## AuCuHgSiS4 (I-4)
DFT-PBEsol results
volume of the conventional unit cell: 320.1 Å³
number of atoms in the cell: 16

## SrHfO3 (Pnma)
revPBE results
volume of the conventional unit cell: 284.6 Å³
number of formula units Z: 4

## HfTiAg2 (P4mm)
DFT-r2SCAN results
volume of the conventional unit cell (4 atoms): 72.64 Å³

## CGe2V2Y2 (I4/mmm)
DFT-PBEsol results
volume of the conventional unit cell: 235.8 Å³
number of atoms in the cell: 14